formula	space group	case	functional	remark	result
Y₅GeSe₄	I4/m	-	r2SCAN	-	spectral width of the hyperbolic regime 0.00 eV; mean imaginary part of the interband dielectric function from 800 to 2500 nm 3.7
Cs2CePaSe4	P2/m	-	r2SCAN+rVV10	-	formation energy -1.78 eV per atom
P63/mmc Tm(0001) on Pbca PdSe2(001)	-	-	r2SCAN+rVV10	-	shortest interatomic distance across the interface 2.64 Å; interface dipole potential step ΔV -1.01 eV
CaB₂S₄	Cccm	electrons	HSE06+SOC	-	maximum PF/τ at 300 K 3.2 ×10¹⁰ W/(m K² s); maximum PF/τ at 600 K 8.8 ×10¹⁰ W/(m K² s); maximum PF/τ at 900 K 16 ×10¹⁰ W/(m K² s)
NiNaIO₆	P312	temperature: 300, grain: 20, mass of: Na, mass: 85.5	Boltzmann equation in r2SCAN, with Na's mass set to 85.5	-	average lattice thermal conductivity at 300 K for a grain size of 20 nm (BTE, r2SCAN, atomic mass of one element modified) 4.30 W/(m K)
Cd₅MgS₃Te₃	P3m1	-	r2SCAN	-	isotropic shear modulus μ (Hill approximation) 15.02 GPa; E_VRH 40.76 GPa; stiffness matrix element C11 68.22 GPa; stiffness matrix element C12 38.70 GPa; stiffness matrix element C13 33.44 GPa
In₄S₃	Pnnm	-	r2SCAN+rVV10	-	bulk modulus 36 GPa
Fe₂LiCsCl₆	P1	-	r2SCAN+U+rVV10	-	conduction-band density-of-states effective mass 16 mₑ; effective conduction band density of states (300 K) 1.6e+21 cm⁻³; energy separation to the next conduction band of the same spin 0.02 eV; valence-band hole effective mass 13 mₑ; DOS effective mass m*_DOS (holes) 7.8 mₑ; Nv at 300 K 5.4e+20 cm⁻³
PuAgCsSeS₂	P2₁/m	-	r2SCAN+rVV10	-	mean Cs Bader volume 37.6 Å³; mean Ag Bader volume 19.7 Å³; mean Pu Bader volume 19.1 Å³; mean Se Bader volume 34.0 Å³; mean S Bader volume 30.8 Å³
WCa₂N₃	P-1	-	r2SCAN	-	principal component of the electric field gradient at the tungsten site -27.1 ×10²¹ V/m²; ηQ(W) 0.52
Co₄Ca₃P₄	I-43m	-	r2SCAN	-	PDOS(EF) of calcium 3d orbitals per eV per atom of Ca 0.13; PDOS(EF) of cobalt 3d orbitals per eV per atom of Co 0.44; PDOS(EF) of phosphorus 3p orbitals per eV per atom of P 0.20
InMg₅La₆	Cmmm	-	r2SCAN	-	atomic volume 31.4 Å3/atom
Nb5GaAs2	I4/mcm	-	r2SCAN	-	ωp 3.21 eV; Fermi velocity vF (rms) 3.77 ×10⁵ m/s; ρ0λ product 19.6 ×10⁻¹⁶ Ω m²; smallest intraband plasma frequency 2.96 eV; maximum plasma energy ħω_p 3.65 eV; ρλ product along the best axis 15.7 ×10⁻¹⁶ Ω m²
Fe₂MgO₃	C2/m	-	PBEsol	not the ground state	average nearest-neighbor distance at the 6-coordinate Fe site 2.130 Å
C₅H₁₀ErNO₈	P2₁	-	r2SCAN+rVV10	-	shear modulus of elasticity 16.7 GPa; elastic modulus (E) 44.5 GPa; Poisson's ratio (μ) 0.33; density 2.87 g/cc; incompressibility K 42.6 GPa; AU 0.91
YBiO4	P2/c	(111) surface, ending in half a plane of O over O, half a plane of O and O, from the bulk band edges	r2SCAN	-	CBM depth below vacuum 5.87 eV
Al₉MnMg	P6₃/mmc	-	r2SCAN	-	PDOS(EF) of manganese 3d orbitals per eV per atom of Mn 1.35; PDOS(EF) of aluminum 3p orbitals per eV per atom of Al 0.31
Zr4GeSi	P4/mcc	(100) surface, ending in Ge over Zr and, on the other side, ending in Zr over Zr and Si	r2SCAN	-	average surface energy of the two slab faces 2.41 J m⁻²; tensile surface stress averaged over both faces and all in-plane directions 2.1 N/m
MnCo₃Te₄	P-43m	-	HSE06	-	ε∞ 8.33; RI 2.89; linear birefringence 0.000; R (below Eg) 0.236; electronic polarisability 35.5 Å³ per formula unit
Fe₈SbAs₂P	Imm2	-	SCAN+rVV10	-	net magnetic moment μ 1.78 Bohr magnetons per atom
FeMnLaCaO₆	Pc	-	r2SCAN+U	-	energy above the convex hull 0.0 meV atom⁻¹; density 5.66 g/cc
BN	-	Pd migration by the interstitial mechanism, zinc-blende, charge +2, unpaired electrons: 2	CCSD(T) embedded in RPA+	If the spin changes on the way, to 0 unpaired electrons, the barrier in r2SCAN could be as low as 2.29 eV; In HSE06 the form with 0 unpaired electrons is 0.10 eV lower, and its own barrier is 2.36 eV; The program warned of lost_moment; The program warned of embedding_orbital_count_uncertain and lost_moment; this method missed its lab check	energy barrier for migration in three dimensions 2.14 eV
Al₈Fe₅	I-43m	-	r2SCAN	-	average on-site force constant of Fe 135 N/m; average on-site force constant of Al 150 N/m
Th₅Ge₄Se(010)	Immm	-	r2SCAN	on (010), with the saddle 0.05 eV below the gas	NH₃ dissociation barrier starting from the gas-phase molecule at the r2SCAN level 0.00 eV
Sn₃Ga₂In	Pn-3m	119Sn Mössbauer spectrum	r2SCAN	-	δIS (Sn, rel. to CaSnO₃ or SnO₂) 2.82 mm/s; ΔEQ(Sn) 0.06 mm/s
InMgLaCa	F-43m	-	r2SCAN	-	distance between the nearest calcium and indium atoms 3.39 Å; distance between the nearest calcium and magnesium atoms 3.39 Å; distance between the nearest lanthanum and magnesium atoms 3.39 Å
CaRhSb2	R3m	-	r2SCAN+rVV10	-	imaginary part of the dielectric constant due to interband transitions at 3 eV 9.1; imaginary part of the dielectric constant due to interband transitions at 5 eV 8.3
Ti₃B₄	Immm	-	r2SCAN	-	vibrational free energy F_vib at T = 50 K 89 meV atom⁻¹; vibrational free energy F_vib at T = 100 K 89 meV atom⁻¹; vibrational free energy F_vib at T = 200 K 86 meV atom⁻¹; vibrational free energy F_vib at T = 298 K 77 meV atom⁻¹; vibrational free energy F_vib at T = 600 K 18 meV atom⁻¹; vibrational free energy F_vib at T = 1000 K -112 meV atom⁻¹
Mo₄SrBa₃O₁₆	P1	-	r2SCAN	-	refractive index for light polarized at θ = 68° from z and φ = 86° from x 1.840; refractive index for light polarized at θ = 86° from z and φ = −6° from x 1.845; refractive index for light polarized at θ = 23° from z and φ = −105° from x 1.845
Ni₄Bi₃LaO₁₂	P1	-	r2SCAN	-	Curie point 286 K; T_ord (mean field) 397 K; paramagnetic Curie–Weiss temperature -376 K; bandwidth of the spin-wave dispersion 123 meV
orthorhombic Ta₃N₅(110) grown on orthorhombic CaTiO₃(010)	-	-	r2SCAN+rVV10 with HSE06 band edges	-	valence-band offset (Ta₃N₅ minus CaTiO₃) 1.84 eV; conduction-band offset (Ta₃N₅ minus CaTiO₃) 0.15 eV
MgMnSiO5	P-1	-	r2SCAN+U	-	rms displacement u_rms of Si along [100] at T = 298 K 0.057 Å; rms displacement of Si along the b axis at 298 K 0.056 Å; root mean square atomic displacement (Si, ∥ c, 298 K) 0.060 Å; rms displacement u_rms of O along [100] at T = 298 K 0.071 Å; rms displacement of O along the b axis at 298 K 0.073 Å; root mean square atomic displacement (O, ∥ c, 298 K) 0.076 Å